{"compound": "MgSrSCl2", "space_group": "P2/m, #10", "method": "rVV10", "bulk modulus [GPa]": 28}
{"compound": "nickel platinum telluride NiPtTe2", "space_group": "P3m1, #156", "method": "r²SCAN+rVV10", "electron occupation of the 5p subshell per tellurium atom": 4.1, "occupied Te 5p band center relative to the Fermi level [eV]": -3.74}
{"compound": "intermetallic NbPdAg", "space_group": "I4mm, #107", "method": "DFT (PBEsol)", "average Fermi velocity [10⁵ m/s]": 1.929}
{"compound": "magnesium palladium platinum boride MgPd2PtB", "space_group": "P4/mmm, #123", "method": "r2SCAN meta-GGA", "formation enthalpy [eV atom⁻¹]": -0.51}
{"compound": "HfBa2OS3", "space_group": "Immm, #71", "system": "+1% biaxial strain parallel to (001)", "method": "evGW0@r²SCAN", "calculated lowest direct bandgap [eV]": 3.265}
{"compound": "sodium strontium bismuth antimonide Na3Sr3Bi2Sb", "space_group": "P-62m, #189", "method": "r²SCAN+rVV10", "EFG Vzz (Sb) [×10²¹ V/m²]": -7.29, "electric field gradient asymmetry η at the antimony nucleus": 0.00, "magnitude of CQ(Sb) [MHz]": 95.7, "max. NQR freq. (Sb) [MHz]": 28.7}
{"compound": "C4H5N2SCl", "space_group": "Cmcm", "method": "r²SCAN+rVV10", "electron occupation of the 2p subshell per carbon atom": 2.5, "occupied C 2p band centre relative to the VBM [eV]": -5.89, "electron occupation of the 1s subshell per hydrogen atom": 0.6, "occupied H 1s band centre relative to the VBM [eV]": -6.89, "electron occupation of the 2p subshell per nitrogen atom": 3.3, "occupied N 2p band centre relative to the VBM [eV]": -6.78}
{"compound": "intermetallic CaAu5", "space_group": "P6/mmm, #191", "method": "DFT (PBEsol)", "V/N [Å³/atom]": 20.1}
{"compound": "lanthanum nickel sulfide LaNi2S4", "space_group": "I4_1/a, #88", "method": "rMS-RPBEl", "largest atomic spin magnetic moment [μ_B]": 0.460}
{"compound": "potassium bismuth vanadium oxide K3Bi2V3O12", "space_group": "C2/c, #15", "system": "(010)-oriented surface", "method": "r2SCAN meta-GGA", "surface ionization potential [eV]": 5.34}
{"compound": "Rb2Tb2NpS6", "space_group": "C2/m", "method": "r²SCAN+rVV10", "electron DOS mass mde [m_e]": 6.1, "Nc at room temperature [cm^-3]": 3.8e+20, "energy separation to the next conduction band of the same spin [eV]": 0.01, "hole mass [m_e]": 6.5, "valence band DOS mass [m_e]": 8.4, "valence-band effective DOS at room temperature [cm^-3]": 6.1e+20}
{"compound": "Pt2NbSSe5", "space_group": "Cm, #8", "method": "HSE06+D3(BJ)", "D(E) averaged from about 0.2 eV below to about 0.2 eV above EF [states/eV per atom]": 0.207}